Calculated properties

* TiV2B [#63]: r2SCAN plasma frequency ω_p 2.69 eV, root mean square (RMS) electron velocity on the Fermi surface 2.01 ×10⁵ m/s, ρ_0λ product 15.1 ×10⁻¹⁶ Ω m², min. plasma freq. 2.28 eV, highest plasma frequency ω_p in any direction 3.02 eV, resistivity × MFP along the best axis 13.1 ×10⁻¹⁶ Ω m²
* K3AgBr3I [#8]: PBEsol elastic Debye temperature θ_D 135.4 K
* V2O3F [#38]: r²SCAN+U computed band-gap energy 0.77 eV
* CsCl-type TmAu: r2SCAN intensity reflection coefficient at 450 nm 33 %, intensity reflection coefficient at 550 nm 42 %, intensity reflection coefficient at 633 nm 65 %, intensity reflection coefficient at 650 nm 68 %